Computed values

[r2SCAN] BaSiSe3 [Pnma], (101) surface: surface energy γ = 0.33 J/m²
[r2SCAN] Pd4CuSb [C2/m]: density of states at the Fermi energy including spin-orbit interaction = 0.39 per eV per atom
[r2SCAN] Zn23Zr6Si [Fm-3m, No. 225]: unscreened Drude plasma energy = 2.07 eV, lowest plasmon energy ħω_pl = 14.83 eV, percentage of solar radiation absorbed by an opaque slab = 43 %, T_lum (film thickness 10 nm) = 20 %, interband ε2 averaged over 800–2500 nm = 45
[r2SCAN] InCuLa [P-62m, No. 189], neutral In vacancy defect, In-rich: ΔEf without atomic relaxation = 2.33 eV
[r2SCAN] SnPd2Ba5 [I4/mcm, No. 140]: C11 = 37.0 GPa, C12 = 23.0 GPa, C13 = 17.5 GPa, C33 = 35.5 GPa, C44 = 13.8 GPa, C66 = 8.2 GPa
[r2SCAN] RbCaN3H6 [C2/c, No. 15]: N–H nearest-neighbor distance = 1.02 Å, Ca–N nearest-neighbor distance = 2.49 Å, Rb–N nearest-neighbor distance = 3.02 Å
[r²SCAN+rVV10] Nb2HfTe4Se2 [P3m1, No. 156]: net spin moment = 0.20 μB per atom
[r²SCAN+rVV10] NH11F8 [P21/c, No. 14]: me* = 0.60 m_0
[r2SCAN] Mo2BaTl2O8 [R-3m, No. 166]: energy offset between the first and second valence bands = 0.60 eV
[HSE06] La2O2Te [I4/mmm], O 1s core level: electron binding energy with the valence band edge Ev taken as zero = 528.04 eV
[r2SCAN] BiHf2P [R3m, No. 160]: interband ε2 averaged over 800–2500 nm = 39
[r2SCAN] Rb3KBa4Ti4Nb4O24 [P3m1]: cell volume per atom = 13.6 Å3/atom